When interstitial Th in ThCl4 [I41/amd] is calculated with DD-RSH-CAM (remark: further charges may be stable; From another starting structure this defect rearranged the whole cell, so a lower form exists, its energies are upper limits, and its levels may be wrong), the (4+/3+) CTL above the VBM is 3.26 eV, the (4+/3+) CTL below the CBM is 3.51 eV, the (3+/2+) CTL above the VBM is 3.75 eV, the (3+/2+) CTL below the CBM is 3.02 eV, the (2+/1+) CTL above the VBM is 5.16 eV and the (2+/1+) CTL below the CBM is 1.61 eV.
When F_{S} in monoclinic Ag4P2S7 [C2/c] (8f site, fractional coordinates 0.0, 0.37, 0.6) is calculated with HSE06 hybrid DFT, the (1+/1-) CTL above the VBM is 1.71 eV and the (1+/1-) CTL below the CBM is 1.19 eV.
When V_{Mg} in orthorhombic MgCd3Te4 [Amm2] is calculated with HSE06 hybrid DFT (remark: further charges may be stable), the (2+/0) CTL above the VBM is 0.41 eV, the (2+/0) CTL below the CBM is 1.51 eV, the (0/2-) CTL above the VBM is 0.64 eV and the (0/2-) CTL below the CBM is 1.28 eV.
When V_{Hf} in o-hafnium dioxide [Pca21] is calculated with PBE0 (remark: v_Hf(0) can rearrange into a lower defect; the host may rearrange around v_Hf(0); the host may rearrange around v_Hf(-1); v_Hf can rearrange into a lower defect), the (0/1-) CTL above the VBM is 1.98 eV.
Measurements on Ge (Fd-3m) find a defect level above the valence band of 0.011 eV (for In, 298 K, acceptor). We ran HSE06 hybrid DFT on In on Ge's site in 4H-Ge [P63/mmc] (site 4f at 1/3 2/3 0.16) and found that its (0/1-) CTL above the VBM is 0.02 eV and its (0/1-) CTL below the CBM is 0.55 eV.
We ran DD-RSH-CAM on H_{i} in orthorhombic Hg2BeTe3 [Cmc21] and found that its (1+/1-) CTL above the VBM is 0.83 eV and its (1+/1-) CTL below the CBM is 0.61 eV.
We ran r2SCAN with HSE06 band edges on Hg vacancy in HgBeS2 [I-42d] (remark: further charges may be stable) and found that its (4+/2+) CTL above the VBM is 0.34 eV, its (4+/2+) CTL below the CBM is 2.16 eV, its (2+/0) CTL above the VBM is 0.66 eV, its (2+/0) CTL below the CBM is 1.84 eV, its (0/2-) CTL above the VBM is 0.79 eV and its (0/2-) CTL below the CBM is 1.70 eV.
When V_{F} in sellaite (magnesium fluoride) is calculated with HSE06 hybrid DFT, the (1+/0) CTL above the VBM is 7.06 eV, the (1+/0) CTL below the CBM is 2.41 eV, the (0/1-) CTL above the VBM is 8.21 eV and the (0/1-) CTL below the CBM is 1.26 eV.
We ran HSE06 hybrid DFT on S vacancy in Sb4Se3S3 [Pmc21] (site 2b at 0.5 0.45 0.27) (remark: further charges may be stable) and found that its (2+/0) CTL above the VBM is 1.09 eV and its (2+/0) CTL below the CBM is 0.40 eV.
We ran r2SCAN+rVV10 with HSE06 band edges on V_{S} in orthorhombic Ge2S3 [Pnma] (4c position, (x, y, z) = (0.27, 0.25, 0.71)) (remark: further charges may be stable) and found that its (2+/0) CTL above the VBM is 0.07 eV and its (2+/0) CTL below the CBM is 0.92 eV.
We ran r2SCAN meta-GGA on the B_{Mg}-Al_{Mg} complex in cubic magnesia (MgO) [Fm-3m] (remark: Al_Mg–B_Mg can rearrange into a lower defect) and found that its (2+/1+) CTL above the VBM is 4.48 eV.
We ran HSE06 hybrid DFT on the V_{O}-In_{Ga} complex in β-gallia and found that its (2+/0) CTL above the VBM is 2.59 eV and its (2+/0) CTL below the CBM is 1.59 eV.
We ran r2SCAN with HSE06 band edges on F_{O} in monoclinic ZnMo2O7 [P21] (Wyckoff position 2a (0.25, 0.79, 0.41)) and found that its (1+/0) CTL above the VBM is 3.51 eV, its (1+/0) CTL below the CBM is 1.34 eV, its (0/1-) CTL above the VBM is 4.60 eV and its (0/1-) CTL below the CBM is 0.25 eV.
When Fe on Ti's site in amorphous TiO2 (mean over sites) is calculated with HSE06 hybrid DFT (remark: this method failed its lab check; a learned potential made the glass; the carrier often lies away from the defect), the (2-/3-) CTL above the VBM is 3.66 eV and the (2-/3-) CTL below the CBM is 0.59 eV.
We ran HSE06 hybrid DFT on Eu_{Ba} in hexagonal BABF (BaAl(BO3)F2) [P-62c] and found that its (1+/0) CTL above the VBM is 2.62 eV and its (1+/0) CTL below the CBM is 5.68 eV.
When V_{In} in tetragonal AgZn2InS4 [I-42m] is calculated with r2SCAN with HSE06 band edges (remark: further charges may be stable), the (1-/2-) CTL above the VBM is 1.38 eV, the (1-/2-) CTL below the CBM is 0.79 eV, the (2-/3-) CTL above the VBM is 1.83 eV and the (2-/3-) CTL below the CBM is 0.34 eV.